Within SG4, tetragonal HfGaAl2 (P4/mmm) (remark: doubtful) is found to have an average vF of 7.457 10⁵ m/s.
Within LDA, BaPdCuGa (R3m) (remark: doubtful) is found to have an average vF of 4.766 10⁵ m/s.
Within rMS-RPBEl, hcp Co (P63/mmc) (remark: doubtful) is found to have an average vF of 3.538 10⁵ m/s.
Within PBEsol, CrS (P63/mmc) (on the lattice of CrSe) (remark: doubtful) is found to have an average vF of 3.138 10⁵ m/s.
TiMo2Ga (P4/mmm) was studied in r2SCAN-L (remark: doubtful), where its average vF equals 5.028 10⁵ m/s.
Within PBEsol, ZrS (P4/nmm) (remark: doubtful) is found to have an average vF of 5.092 10⁵ m/s.